DFT results

Calculations on Li5W3O11(OH) [P-1] with r2SCAN meta-GGA yield a cell volume V (Z = 2) of 563.2 Å³.
Calculations on Sn2Hg2S3Te [R3m] with r2SCAN meta-GGA yield a unit cell volume (hexagonal axes) of 780.4 Å³ and a number of formula units Z of 3.
Calculations on 1T-TaS2 [P-3m1] with rVV10 yield a unit cell volume of 59.79 Å³, a number of atoms in the cell of 3 and a volume per atom of 19.93 Å³.
Calculations on CoMg2 [P-3m1, trigonal] with PET-OMat-S (machine-learned potential) yield a cell volume V of 51.24 Å³, a number of atoms in the cell of 3 and a volume per atom of 17.08 Å³.
Calculations on Sr4N2FI [R-3m, rhombohedral] with r2SCAN meta-GGA yield a unit cell volume (hexagonal axes) of 548.3 Å³ and a number of atoms in the cell of 24.
Calculations on inverse spinel cobalt ferrite [P4122, tetragonal] with r2SCAN+U yield a unit-cell volume of 296.2 Å³, a number of formula units Z of 4 and a volume per atom of 10.58 Å³.
Calculations on Tl3SbTeS2 [Cm, monoclinic] with HSE06+D3 yield a unit cell volume of 405.9 Å³ and a number of atoms in the cell of 14.
Calculations on Mg2LuB6 [Cmmm] with DFT (PBE) yield a volume of the conventional unit cell of 183.6 Å³, a number of atoms in the cell of 18 and a volume per atom of 10.20 Å³.
Calculations on CsNaSr6Nb16O32 [Pm, monoclinic] with r2SCAN meta-GGA yield a unit-cell volume of 776.7 Å³ and a number of formula units Z of 1.
Calculations on Mn2Co2Ga [R-3m, rhombohedral] with r2SCAN meta-GGA yield a volume of the unit cell (hexagonal axes) of 184.7 Å³ and a number of atoms in the cell of 15.
With r2SCAN meta-GGA, we obtain for LaHf2CoIr [Cmcm, orthorhombic] a unit cell volume of 421.0 Å³ and a number of atoms in the cell of 20.
Calculations on Ba2Ag2CS [P-6m2, hexagonal] with DFT (PBEsol) yield a unit cell volume of 138.0 Å³, a number of formula units Z of 1 and a volume per atom of 23.00 Å³.
Calculations on Mn2Fe2PdCo [P2/m, monoclinic] with DFT (PBEsol) (remark: doubtful) yield a unit-cell volume of 66.16 Å³ and a number of formula units Z of 1.
Calculations on CdAs2PbO6 [R3, rhombohedral] with SevenNet-l3i5 (machine-learned potential) yield a volume of the unit cell (hexagonal axes, Z = 3) of 534.1 Å³.
With HSE06 hybrid DFT, we obtain for AgMg2InTe4 [I-42m, tetragonal] a unit-cell volume of 544.2 Å³ and a number of atoms in the cell of 16.
With CHGNet 0.3.0+D3(BJ) (machine-learned potential), we obtain for TiSn2S2Se4 [P3m1, trigonal] a unit-cell volume (9 atoms) of 200.8 Å³.
With PET-OMat-S (machine-learned potential), we obtain for ZnCo2Te4 [Fd-3m, cubic] a volume of the unit cell of 1326 Å³ and a number of formula units Z of 8.
With HSE06 hybrid DFT, we obtain for Mo3Rh5 [Amm2] a unit cell volume of 223.8 Å³ and a number of formula units Z of 2.
With DFT-LDA, we obtain for Ti2TaCu3 [P3m1, trigonal] a volume of the unit cell of 82.96 Å³ and a number of formula units Z of 1.
Calculations on ScZrN2 [R-3m] with r2SCAN meta-GGA yield a unit cell volume (hexagonal axes, Z = 3) of 140.5 Å³ and a volume per atom of 11.71 Å³.
With r2SCAN meta-GGA, we obtain for In5As2Sb3 [R-3m, rhombohedral] a unit cell volume (hexagonal axes) of 782.3 Å³ and a number of formula units Z of 3.
With PBEsol+D3(BJ), we obtain for Al3NO7 [R3m, rhombohedral] a unit cell volume (hexagonal axes, 33 atoms) of 338.2 Å³ and a volume per atom of 10.25 Å³.
Calculations on palladium(II) hexafluoropalladate(IV) [R-3, rhombohedral] with HSE06 hybrid DFT yield a volume of the unit cell (hexagonal axes, Z = 6) of 324.5 Å³.
With DFT (PBEsol), we obtain for θ-Al2O3 [C2/m] a unit-cell volume of 188.6 Å³ and a number of atoms in the cell of 20.
Calculations on Ba2NF [P-3m1, trigonal] with DFT (PBE) yield a unit-cell volume of 92.37 Å³ and a number of formula units Z of 1.
With LAK, we obtain for Al3GaN4 [P-4m2, tetragonal] a unit cell volume (8 atoms) of 86.38 Å³.
With r2SCAN meta-GGA, we obtain for Cs5GdO4 [Pbca, orthorhombic] a cell volume of 2310 Å³ and a number of formula units Z of 8.
With r2SCAN+rVV10, we obtain for stannous selenide [Fmm2, orthorhombic] a unit cell volume (16 atoms) of 459.2 Å³.
With r2SCAN+U, we obtain for SmBiNi2O6 [R3, rhombohedral] a unit cell volume (hexagonal axes, 30 atoms) of 363.3 Å³ and a volume per atom of 12.11 Å³.
With LDA+U, we obtain for Ba4CuAuBi2 [P4/mmm, tetragonal] a unit-cell volume (Z = 1) of 264.4 Å³.
With r2SCAN meta-GGA, we obtain for ZnSnH6 [R-3, rhombohedral] a conventional cell volume (hexagonal axes, 24 atoms) of 245.0 Å³.
With r2SCAN meta-GGA, we obtain for NaBiO3 [Pn-3] a conventional cell volume (Z = 12) of 916.2 Å³ and a volume per atom of 15.27 Å³.